- intermetallic Y₃Co (100) surface (Pnma), 10.3 Å thick film: MS1 E_vac − E_F 2.72 eV
- magnesium manganese fluoride MgMnF₅ (P1̄): r2SCAN+U energy above hull (E_hull) 34 meV per atom, density 3.33 g/cm^3
- Pnma Pt3Ge2(100) on P63/mmc La(0001): r2SCAN+rVV10 work of separation 3.80 J m-2, minimum atom–atom distance between film and substrate 2.81 Å, Φ(Pt₃Ge₂) − Φ(La) 1.64 eV
- Ag4PtAu (P-3m1), 1 + 1 superlattice: HSEsol calculated energy band gap 0.00 eV
- palladium platinum fluoride PdPtF₆ (P2₁/c): DFT-r2SCAN T_C 54 K, mean-field critical temperature 66 K, Curie–Weiss temperature 66 K, energy width of the spin-wave spectrum 26 meV, spin wave stiffness D 122 meV Å², A_ex 0.90 pJ/m [measured: PdPtF6 (LiSbF6 type, R-3): Curie-Weiss temperature = 22 K; PdPtF6 (R-3): Curie temperature = 25 K]
- potassium yttrium telluride KYTe₂ (R3̄m): r2SCAN+rVV10 density 4.54 g/cm^3, decomposition energy ΔE_d (compound minus competing phases) -161 meV per atom, cohesion energy 4.22 eV/atom
- ordered As₂Se₁.₅S₁.₅ (201) surface (Cm): r2SCAN+rVV10 surface energy per unit area 0.20 J m-2
- intermetallic V₃Mn₂Fe (P4/mmm): DFT-PBEsol lowest optical phonon frequency at Γ (imaginary shown as negative) 128.2 1/cm